DFT results

C2/c Pd5B2(100) on Cmcm BaPd(010) / r2SCAN+rVV10 / work per unit area to separate the interface into two free surfaces: 2.03 J m-2 / minimum distance across the interface d_min: 2.67 angstrom / contact potential difference V_CPD: 2.10 eV
monoclinic silver selenite (space group P21/c, monoclinic), CB electrons / r2SCAN with spin–orbit coupling / thermopower at 300 K for a doping level of 1e+18 cm⁻³: -485 μV/K / thermopower at 300 K for a doping level of 1e+19 cm⁻³: -290 μV/K / thermopower at 300 K for a doping level of 1e+20 cm⁻³: -118 μV/K
paramontroseite vanadium dioxide / hybrid DFT (HSE06) / calculated lowest direct bandgap: 2.62 eV
monoclinic Rh4Sn3Te (space group Pm, monoclinic), 119Sn Mössbauer spectrum / DFT (r2SCAN) / average isomer shift relative to CaSnO3 or SnO2: 1.73 mm/s
PbZn3O4 (space group P-4m2) / BLYP / directional harmonic mean hole mass ⟨1/mh*⟩⁻¹: 2.177 m0
CaFe2O4-type BaLa2O4, interstitial O, defect formation energy minimized over growth conditions / r2SCAN with HSE06 band edges (remark: further charges may be stable) / defect formation enthalpy with the Fermi energy at midgap: 0.71 eV
C5H8N4O4 (space group Cc), at 6 GPa / r2SCAN+D4 / directional harmonic mean hole mass ⟨1/mh*⟩⁻¹: 2.310 m0
hexagonal lanthanum oxide (space group P-3m1, trigonal), Mo on the La site / DD-RSH-CAM / (4+/3+) CTL above the VBM: 1.59 eV / (4+/3+) CTL below the CBM: 4.70 eV / (3+/2+) CTL above the VBM: 2.78 eV / (3+/2+) CTL below the CBM: 3.52 eV / (2+/+) CTL above the VBM: 3.73 eV / (2+/+) CTL below the CBM: 2.56 eV
BeCuAuSiSe4 (space group I-4) / r2SCANh / calculated band gap Eg: 1.32 eV
monoclinic Bi3S4Cl (space group P21/m, monoclinic) / DFT (r2SCAN) (remark: without LO-TO splitting) / highest optical phonon frequency at Γ: 305 cm⁻¹
Sn3O4 (space group P42/mbc), at 600 K / DFT (r2SCAN) / upper cut-off frequency enclosing 50% of the integrated spectral thermal conductivity κ(ω) for 100 nm grains: 45 cm⁻¹ / upper cut-off frequency enclosing 90% of the integrated spectral thermal conductivity κ(ω) for 100 nm grains: 232 cm⁻¹
Pd4Ag3Zn (space group R-3m) / DFT-PBEsol / calculated density: 11.19 g cm⁻³ / E_compound − E_competing phases: 45 meV atom⁻¹ / electronic DOS g(EF): 0.43 per eV per atom
Pd4AuBi (space group C2/m) / DFT (r2SCAN) / Pd–Au nearest-neighbor distance: 2.84 angstrom / nearest-neighbour spacing d(Pd–Pd): 2.84 angstrom / Pd–Bi nearest-neighbor distance: 2.86 angstrom
interfacial tin impurity on silicon lattice sites, CoSi2(110) on Si(110), 0.8×10¹⁴ atoms/cm² / DFT (r2SCAN) (remark: the contact is strongly strained; an idealized interface; this method failed its lab check) / segregation energy from bulk Si: -0.16 eV / ΔE_seg (CoSi2 bulk → interface): -1.06 eV
β-hafnium nitride iodide, free holes / r2SCAN with spin–orbit coupling (remark: The undoped crystal's own electrons and holes change the coefficient by 10 μV/K or more up to 10¹⁸ per cm³ at 900 K, and the second set's often at heavier doping and lower temperature too. Those values hang on the gap, and on giving electrons and holes the same relaxation time. r2SCAN usually makes a gap too narrow. HSE06 gives these bands a gap of 1.32 eV) / thermopower at 300 K for a doping level of 1e+18 cm⁻³: 441 μV/K / thermopower at 300 K for a doping level of 1e+19 cm⁻³: 248 μV/K / thermopower at 300 K for a doping level of 1e+20 cm⁻³: 89 μV/K / thermopower at 300 K for a doping level of 1e+21 cm⁻³: 20 μV/K
cubic V3Fe2SiN (space group Fd-3m, cubic) / DFT (r2SCAN) / shear elastic modulus: 144 GPa / elastic modulus (E): 355 GPa
cubic ZrRuCoGa (space group F-43m, cubic) / DFT-PBEsol / V/N: 14.2 A^3/atom
KTiPSe5 (space group C2/m), holes / HSE06 with spin–orbit coupling / thermopower at 900 K for a doping level of 1e+18 cm⁻³: 753 μV/K / thermopower at 900 K for a doping level of 1e+19 cm⁻³: 556 μV/K / thermopower at 900 K for a doping level of 1e+20 cm⁻³: 358 μV/K / thermopower at 900 K for a doping level of 1e+21 cm⁻³: 165 μV/K
L12 Ni3Sn / DFT (r2SCAN) / pressure coefficient of the highest-frequency mode: 3.2 cm-1/GPa / mode gamma of the highest-energy phonon: 2.33 / lowest mode Grüneisen parameter γi, excluding modes below 50 cm-1: 2.2 / modulus of volume elasticity: 187 GPa
AuAlTe (space group C2/m), at 300 K / r2SCAN+rVV10 / upper cut-off frequency enclosing 50% of the integrated spectral thermal conductivity κ(ω) for 100 nm grains: 38 cm⁻¹ / upper cut-off frequency enclosing 90% of the integrated spectral thermal conductivity κ(ω) for 100 nm grains: 88 cm⁻¹
InGa3P2Sb2 (space group P3m1), -1.5% biaxial strain in the (0001) plane / DFT (r2SCAN) / a: 4.106 angstrom / lattice parameter c: 13.83 angstrom / calculated density: 5.176 g cm⁻³ / nearest-neighbor distance averaged over all atoms: 2.489 angstrom / d_min(In–first shell): 2.536 angstrom / d_max from In to its first coordination shell: 2.571 angstrom
monoclinic La7RuPt4 (space group Cm, monoclinic), Ni on the Pt site (site 4 of 4), 1/12 substitution / DFT-PBEsol / average DOS within approximately ±0.4 eV of the Fermi level: 0.750 states/eV per atom
cebaite Ba3Ce2(CO3)5F2 / hybrid DFT (HSE06) / calculated lowest direct bandgap: 4.71 eV
LaMg3 (space group Fm-3m), (100) surface, ending in half a plane of Mg over LaMg / DFT (r2SCAN) / isotropic part of the surface stress tensor (positive for tension): 0.8 N/m